First-principles data

- Al3PAs2 in No. 156: r²SCAN unit-cell volume 132.5 Å³, number of formula units Z 1
- Sr2CuIn3 in No. 8: r²SCAN volume of the unit cell 329.6 Å³, number of atoms in the cell 12
- rutile-type RuO2: MACE-MPA-0 (machine-learned potential) unit cell volume 65.84 Å³, number of atoms in the cell 6
- α-NiAs2: r²SCAN volume of the unit cell (Z = 8) 384.7 Å³